Computed values

CaLaFeTaO$_{6}$ (Pc, monoclinic)
functional: r2SCAN+U
thermal-conductivity-weighted median phonon mean free path Λ$_{50}$ at 300 K (Boltzmann transport, r2SCAN with Hubbard U): 35.7 nm
four-phonon scattering fraction for heat-carrying modes at 300 K from the Boltzmann transport equation with r2SCAN+U: 5.9 %

Ca$_{3}$Cu$_{4}$Al$_{2}$ (C2/m, monoclinic)
functional: r²SCAN
imaginary part of the dielectric constant due to interband transitions at 0.5 eV: 98
imaginary part of the dielectric constant due to interband transitions at 0.75 eV: 53
imaginary part of the dielectric constant due to interband transitions at 1 eV: 29
imaginary part of the dielectric constant due to interband transitions at 1.25 eV: 21
imaginary part of the dielectric constant due to interband transitions at 1.5 eV: 14
imaginary part of the dielectric constant due to interband transitions at 2 eV: 11

Ga$_{2}$TiO$_{5}$ (C2/c, monoclinic), electrons
functional: r2SCAN + spin-orbit coupling
(S²σ/τ)_max at T = 300 K: 12 ×10¹⁰ W/(m K² s)
(S²σ/τ)_max at T = 600 K: 21 ×10¹⁰ W/(m K² s)
(S²σ/τ)_max at T = 900 K: 27 ×10¹⁰ W/(m K² s)

Sb$_{2}$O$_{3}$ (P2$_{1}$/c, monoclinic)
functional: r²SCAN
heat of formation: -1.39 eV/atom
experimental value: Sb2O3 (β, cubic, Fd-3m): formation enthalpy -721 kJ/mol

Zr$_{5}$Ge$_{3}$/GaN(0001) metal-semiconductor junction
functional: r2SCAN with HSE06 band edges
remark: this method failed its lab check
Schottky barrier to the conduction band: 0.80 eV
Schottky barrier to the valence band: 2.35 eV

RuGaAl (Fdd2, orthorhombic)
functional: HSE
calculated lowest direct bandgap: 1.61 eV
calculated band gap in the presence of spin-orbit coupling: 0.58 eV
mass density: 7.98 g/cm3
decomposition energy (negative if stable): -6 meV per atom

BaMgAsF (P4/nmm), C on As's site, in the growth that favours it most
functional: r2SCAN with HSE06 band edges
formation energy for E$_{F}$ in the middle of the band gap: 1.94 eV

triclinic CuWO$_{4}$
functional: HSEsol
heat of formation: -1.71 eV/atom
experimental value: formation enthalpy -1105 kJ/mol (298 K)